r2SCAN+rVV10 run on a-Ge10Sb11Te12Se67 (remark: a learned potential made the glass) finished: electronic dielectric constant = 9.07, static dielectric constant = 16.8
r2SCAN+rVV10 run on a-(In2O3)0.537(ZnO)0.26(Ga2O3)0.089(SnO2)0.114 (remark: a learned potential made the glass) finished: electronic dielectric constant = 4.43, static dielectric constant = 15.1